- CrSCl in Pmmn: r2SCAN+rVV10 hole mass m$_{h}$ along the layers 0.70 mₑ, hole density-of-states effective mass 0.78 mₑ, effective density of states at the valence band edge at 300 K 1.7e+19 cm⁻³, ΔE to next VB (same spin) 0.28 eV, depth of the opposite-spin valence-band top below the VBM 0.37 eV
- ScCrO2Br2 in Pmm2: r2SCAN+U+rVV10 hole mass m$_{h}$ along the layers 0.87 mₑ, hole density-of-states effective mass 2.2 mₑ, effective density of states at the valence band edge at 300 K 8.2e+19 cm⁻³, ΔE to next VB (same spin) 0.42 eV, depth of the opposite-spin valence-band top below the VBM 0.49 eV